First-principles data

formula & space group & theory & unit-cell volume (12 atoms) [Å³] \\
\hline
UIrSi & No. 62 & r2SCAN & 220.1 \\